DD-RSH-CAM with spin-orbit coupling run on HfGe4S6 (space group P-1, triclinic) finished: theoretical smallest vertical gap relative to the band gap Eg, both from DD-RSH-CAM = 0.18 eV
PBEsol on HSE06 bands with spin–orbit coupling run on half-Heusler IrNbGe, +3% uniaxial strain parallel to [111] finished: mean mobility of electrons over crystal directions at 300 K = 664.3 cm²/Vs, μe along the stress axis at 300 K = 696.7 cm²/Vs, average electron mobility perpendicular to the stress at 300 K = 648.1 cm²/Vs, directionally averaged hole mobility at 300 K = 131.9 cm²/Vs, μh along the stress axis at 300 K = 103.8 cm²/Vs, μp (⊥ stress, avg., 300 K) = 146.0 cm²/Vs
r2SCAN+U run on CoCrB2O6 (space group R-3, rhombohedral), evaluated at temperature T = 300 K finished: 50% thermal conductivity accumulation frequency = 146 1/cm, 90% thermal conductivity accumulation frequency = 302 1/cm
hybrid DFT (HSE06) run on C3H8AgN5O2 (space group P2_1, monoclinic) finished: theoretical direct band gap = 3.50 eV, theoretical electronic band gap Eg with SOC included = 3.49 eV